{"compound": "rock-salt PbSe", "space_group": "Fm-3m", "method": "DFT (r2SCAN)", "band gap's slope at 300 K (by thermal expansion) [meV/K]": 0.21, "band gap's zero point shift (by thermal expansion) [meV]": 13, "band gap's shift at 300 K (by thermal expansion) [meV]": 71}
{"compound": "cubic ordered Ga0.75Al0.25N", "space_group": "P-43m, no. 215", "method": "DFT (r2SCAN)", "band gap's slope at 300 K [meV/K]": -0.40, "band gap's zero point shift [meV]": -287, "band gap's shift at 300 K [meV]": -347, "band gap's change from 0 to 300 K [meV]": -60, "mean electronic permittivity": 5.10}
{"compound": "orthorhombic ordered CdTe0.25Se0.75", "space_group": "Pmm2, no. 25", "method": "DFT (r2SCAN)", "band gap's slope at 300 K [meV/K]": -0.37, "band gap's zero point shift [meV]": -56, "band gap's shift at 300 K [meV]": -143, "band gap's change from 0 to 300 K [meV]": -87, "mean electronic permittivity": 6.90}
{"compound": "γ-Ca2GeO4", "method": "DFT (r2SCAN)", "band gap's slope at 300 K (by vibrations at a fixed lattice) [meV/K]": -0.82, "band gap's zero point shift (by vibrations at a fixed lattice) [meV]": -565, "band gap's shift at 300 K (by vibrations at a fixed lattice) [meV]": -694}
{"compound": "cubic ordered ZnSe0.875S0.125", "space_group": "F-43m, no. 216", "method": "DFT (r2SCAN)", "band gap's slope at 300 K (by thermal expansion) [meV/K]": -0.09, "band gap's zero point shift (by thermal expansion) [meV]": -18, "band gap's shift at 300 K (by thermal expansion) [meV]": -32}
{"compound": "tetragonal PdCs2I2Cl4", "space_group": "I4/mmm, no. 139", "method": "DFT (r2SCAN)", "band gap's slope at 300 K (by vibrations at a fixed lattice) [meV/K]": -0.64, "band gap's zero point shift (by vibrations at a fixed lattice) [meV]": -96, "band gap's shift at 300 K (by vibrations at a fixed lattice) [meV]": -251}